Compound  Symmetry  Functional  Result
Yb₂Pd₂In  P4/mbm, no. 127  DFT (r2SCAN)  free-carrier plasma energy without interband screening 3.10 eV; energy of the lowest-lying plasmon 11.84 eV; Q_LSP (−ε′/ε″) at 633 nm 0.61; absorptance averaged over the solar spectrum in the opaque limit 33 %; light transmittance τv of a 10 nm layer 33 %; energy width ΔE of the hyperbolic window 0.00 eV
Sc₄RhPt₂  R-3m, no. 166  DFT (r2SCAN)  free-carrier plasma energy without interband screening 3.73 eV; lowest bare plasma energy over all polarisations 3.58 eV; energy of the lowest-lying plasmon 11.93 eV; Q_LSP (−ε′/ε″) at 633 nm 0.23; absorptance averaged over the solar spectrum in the opaque limit 47 %; light transmittance τv of a 10 nm layer 34 %
SrMgPd₂Al  I-4m2, no. 119  DFT (r2SCAN)  free-carrier plasma energy without interband screening 5.41 eV; lowest bare plasma energy over all polarisations 4.81 eV; energy of the lowest-lying plasmon 10.51 eV; Q_LSP (−ε′/ε″) at 633 nm 1.6; absorptance averaged over the solar spectrum in the opaque limit 28 %; light transmittance τv of a 10 nm layer 43 %
Fe₄Rh  R-3m, no. 166  DFT (r2SCAN)  free-carrier plasma energy without interband screening 5.56 eV; lowest bare plasma energy over all polarisations 5.48 eV; energy of the lowest-lying plasmon 8.82 eV; Q_LSP (−ε′/ε″) at 633 nm 0.22; absorptance averaged over the solar spectrum in the opaque limit 38 %; light transmittance τv of a 10 nm layer 23 %
La3Ir2Ge4  C2/m  DFT (r2SCAN)  free-carrier plasma energy without interband screening 2.78 eV; lowest bare plasma energy over all polarisations 2.12 eV; energy of the lowest-lying plasmon 14.59 eV; absorptance averaged over the solar spectrum in the opaque limit 49 %; light transmittance τv of a 10 nm layer 29 %; energy width ΔE of the hyperbolic window 0.00 eV
Sr₂IrGa₃  P6₃/mmc, no. 194  DFT (r2SCAN)  free-carrier plasma energy without interband screening 3.54 eV; lowest bare plasma energy over all polarisations 2.94 eV; energy of the lowest-lying plasmon 13.08 eV; absorptance averaged over the solar spectrum in the opaque limit 47 %; light transmittance τv of a 10 nm layer 25 %; energy width ΔE of the hyperbolic window 0.00 eV
Pd₁₂AgSn₃  P4/mmm, no. 123  DFT (r2SCAN)  free-carrier plasma energy without interband screening 2.99 eV; lowest bare plasma energy over all polarisations 2.65 eV; Q_LSP (−ε′/ε″) at 633 nm 0.39; absorptance averaged over the solar spectrum in the opaque limit 35 %; light transmittance τv of a 10 nm layer 20 %; energy width ΔE of the hyperbolic window 0.00 eV
YbNi2Ge  P63/mmc  DFT (r2SCAN)  free-carrier plasma energy without interband screening 4.73 eV; lowest bare plasma energy over all polarisations 3.73 eV; energy of the lowest-lying plasmon 14.17 eV; Q_LSP (−ε′/ε″) at 633 nm 0.61; absorptance averaged over the solar spectrum in the opaque limit 37 %; light transmittance τv of a 10 nm layer 43 %